Calculated properties

compound; space group; method; mean distance from the Ni site to its 12 nearest neighbours [Å]
Fe₂CoNi₃; P2/m; r2SCAN meta-GGA; 2.497